RuB2-type OsB2; RPBE; unit cell volume (Z = 2) 56.02 Å³
AgHgCd2InTeS4 (P1); r2SCAN+rVV10; unit cell volume (10 atoms) 264.4 Å³; volume per atom 26.44 Å³